Calculations on amorphous Ge24Se62Te14 with r2SCAN+rVV10 (remark: a learned potential made the glass; this method failed its lab check; its conductivities tend to be low) yield a thermal conductivity (Allen-Feldman, 600 K) of 0.130 W m⁻¹ K⁻¹. Calculations on SrLi$_{2}$K$_{2}$P$_{2}$ (R$\bar{3}$m) (-2% biaxial strain in the (0001) plane) with r2SCAN yield a lattice parameter along the a axis of 4.416 angstrom, a c of 37.35 angstrom, a ρ of 1.908 g/cc, a mean nearest-neighbor separation of 2.841 angstrom, a distance from potassium to the closest atom in its first coordination shell of 3.241 angstrom and a longest K–X distance (X = first-shell neighbor) of 3.250 angstrom. Calculations on WC-terminated W$_{2}$C(110) covered by Mo(110) with r2SCAN+rVV10 yield a W$_{sep}$ of 5.21 J/m^2, a W$_{ad}$ (capped at 2γ_metal) of 5.21 J/m^2, an equilibrium contact angle of 57 degrees and an interfacial distance of 1.55 angstrom. With r2SCAN, we obtain for Nb$_{3}$RuK$_{2}$O$_{11}$ (P1) an E$_{form}$ of -2.4 eV per atom. With r2SCAN, we obtain for a (001) slab of BaGe$_{2}$F$_{6}$ (C2/c) (F termination above F and F) a surface energy σ of 0.2 J/m^2. With r2SCAN, we obtain for Mo$_{6}$SbS$_{8}$ (R$\bar{3}$) a calculated band gap including spin-orbit coupling of 0.00 eV. Calculations on PdHf$_{4}$C$_{3}$ (R$\bar{3}$m) with r2SCAN+rVV10 (remark: without scattering by electrons; metallic, and in good metals electrons carry most of the heat; the lattice part leaves out scattering by electrons, so may be too high) yield a lattice contribution to the thermal conductivity along a at 300 K (Boltzmann transport, r2SCAN functional) of 6.97 W m⁻¹ K⁻¹, a b-axis κ$_{l}$ at T = 300 K obtained by solving the BTE with the r²SCAN functional of 6.97 W m⁻¹ K⁻¹, a c-axis lattice thermal conductivity at 300 K from the Boltzmann transport equation with r2SCAN of 2.94 W m⁻¹ K⁻¹, an isotopically pure average lattice thermal conductivity at 300 K (r2SCAN, BTE) of 5.76 W m⁻¹ K⁻¹ and a max. principal κ$_{L}$ (300 K, BTE, r2SCAN) of 6.97 W m⁻¹ K⁻¹. With r2SCAN+rVV10, we obtain for InScCdCl$_{6}$ (P312) a m$_{h}$ (∥ ab) of 1.6 m0 and a hole effective mass along the c axis of 0.69 m0. Calculations on Sr2CaSbN (P4/mmm) with r2SCAN+rVV10 yield an average net Bader charge per Sr atom of 1.37 e, an average net Bader charge per Ca atom of 1.39 e, an average net Bader charge per Sb atom of -2.08 e and an average net Bader charge per N atom of -2.04 e. Calculations on InVNbC (P$\bar{3}$m1) with r2SCAN yield an elastic stiffness C11 of 289 GPa, an elastic stiffness C12 of 74.4 GPa, an elastic stiffness C13 of 105 GPa, an elastic stiffness C33 of 266 GPa, an elastic stiffness C44 of 107 GPa and an elastic stiffness C14 of -7.0 GPa. With r2SCAN, we obtain for Sc4IrGe8 (Pmm2) an ε$_{2}$ at 0.5 eV excluding the intraband (Drude) term of 98, an ε$_{2}$ at 0.75 eV excluding the intraband (Drude) term of 69, an ε$_{2}$ at 1 eV excluding the intraband (Drude) term of 41, an ε$_{2}$ at 1.25 eV excluding the intraband (Drude) term of 27, an ε$_{2}$ at 1.5 eV excluding the intraband (Drude) term of 22 and an ε$_{2}$ at 2 eV excluding the intraband (Drude) term of 20. Calculations on Mg$_{6}$ScY$_{2}$ (P6/mmm) with r2SCAN yield an average QTAIM atomic volume of Y of 25.1 Å³, an average QTAIM atomic volume of Sc of 23.5 Å³ and an average QTAIM atomic volume of Mg of 20.1 Å³. With r2SCAN, we obtain for InNb (P2$_{1}$/m) an average net Bader charge per Nb atom of 0.35 e and an average net Bader charge per In atom of -0.35 e. With PBEsol, we obtain for AuAgRb$_{8}$Br$_{6}$ (Immm) an atomic volume of 41 Å^3/atom. Calculations on OsFeO$_{4}$ (I4$_{1}$md) with r2SCAN+U yield an energy above the convex hull of 6 meV atom⁻¹, a ρ of 8.06 g/cc and a ΔH$_{f}$ (incl. SOC) of -1.429 eV per atom. With r2SCAN+rVV10 with HSE06 band edges, we obtain for $\mathrm{Li_{Zn}}$ in ordered Hg$_{0.5}$Zn$_{0.5}$Se (I$\bar{4}$2d) (in the growth that favours it most) a defect formation energy E^f for a mid-gap Fermi level of 0.32 eV. Calculations on Al$_{3}$Au$_{2}$La (P6/mmm) with r2SCAN yield a bulk modulus B of 107 GPa. With r2SCAN+rVV10, we obtain for the (11-20) surface of Nb3Te4 (P63/m) (ending in Te over Nb (out of NbTe2), NbTe (out of NbTe2) and Te) a workfunction of 4.2 eV. Calculations on CdMgC$_{2}$N$_{4}$ (R$\bar{3}$m) with r2SCAN yield a bulk modulus B of 102 GPa. Calculations on Al$_{3}$PdSc$_{2}$ (R$\bar{3}$m) with MACE-MPA-0 (machine-learned potential) yield a lowest zone-center optical phonon frequency (negative if imaginary) of 91.51 1/cm. With r2SCAN, we obtain for InPd$_{6}$Ca (P$\bar{6}$m2) an electric field gradient V$_{zz}$ at Ca of 0.21 ×10²¹ V/m², a Ca quadrupolar asymmetry parameter η$_{Q}$ of 0.00, a magnitude of the Ca quadrupole coupling constant of 0.206 MHz, a frequency of the uppermost Ca NQR line of 0.044 MHz, an electric field gradient V$_{zz}$ at In of -0.73 ×10²¹ V/m² and an In quadrupolar asymmetry parameter η$_{Q}$ of 0.00. With HSE06, we obtain for the (001) surface of Ca2GaMoO6 (P21/c) (ending in Ca2O2 over 2 O, from the bulk band edges) a surface electron affinity (EA) of 1.5 eV. Calculations on Mg$_{3}$TeSe$_{2}$ (Cc) with DD-r2SCANH with spin-orbit coupling yield a DD-r2SCANH minimum direct gap minus fundamental gap of 0.00 eV. With r2SCAN, we obtain for Cd$_{2}$Si$_{2}$As$_{3}$P (C2) (at 600 K) a lattice thermal conductivity κ$_{L}$ in the a direction of 3.4 W m⁻¹ K⁻¹, a lattice thermal conductivity along the b axis of 3.7 W m⁻¹ K⁻¹ and a lattice thermal conductivity along the c axis of 4.0 W m⁻¹ K⁻¹. With r2SCAN+SOC, we obtain for electron carriers in ZnBaAs$_{2}$O$_{7}$ (P2$_{1}$/c) a Seebeck coefficient at 600 K and a carrier concentration of 1e+18 cm⁻³ of -481 μV/K, a Seebeck coefficient at 600 K and a carrier concentration of 1e+19 cm⁻³ of -286 μV/K and a Seebeck coefficient at 600 K and a carrier concentration of 1e+20 cm⁻³ of -116 μV/K. Calculations on Mn$_{5}$Ca$_{2}$Ba$_{7}$O$_{20}$ (R$\bar{3}$m) with r2SCAN+U yield an electron effective mass for density of states calculations of 5.7 m0, an effective density of states in the conduction band at 300 K of 3.4e+20 per cm³, a CB1–CB2 separation within the CBM spin channel of 0.03 eV, an effective mass (holes) of 2.9 m0, an effective hole mass for density of states calculations of 2.8 m0 and a valence band effective density of states N$_{v}$ at 300 K of 1.2e+20 per cm³. With r2SCAN+rVV10, we obtain for cubic ScSb(100)/cubic GaAs(110) (remark: this method failed a lab check: work of separation) a W$_{sep}$ of 0.57 J/m^2. Calculations on SnSbS2Br (P21/m) with r2SCAN+rVV10 yield a hole eff. mass (6° from a) of 0.87 m0, a hole mass along the b-axis of 2.8 m0 and a hole mass 6° off the ab-plane normal of 3.2 m0. With HSE06, we obtain for Ca$_{4}$S$_{3}$Cl$_{2}$ (C2/m) a calculated bandgap of 4.0 eV. With r2SCAN+rVV10 with HSE06 band edges, we obtain for a film of monoclinic GdTaO$_{4}$(001) on rhombohedral SnSb$_{2}$Te$_{4}$(0001), fit 2 (remark: 4f levels left out) a hole barrier from GdTaO$_{4}$ into SnSb$_{2}$Te$_{4}$ of -3.30 eV and an electron barrier from SnSb$_{2}$Te$_{4}$ into GdTaO$_{4}$ of 2.09 eV. Calculations on V$_{4}$Zr$_{3}$HfGe$_{4}$ (I4mm) with SOGGA yield a density of electronic states g(E) within roughly 0.4 eV on either side of the Fermi level of 0.484 states/eV per atom. With r2SCAN, we obtain for Mn$_{3}$Si (Pm$\bar{3}$m) (on the lattice of Mn3Ge) a mean nearest-neighbor separation of 2.676 angstrom and a ⟨d⟩ from the Si site to its 12 NNs of 2.676 angstrom.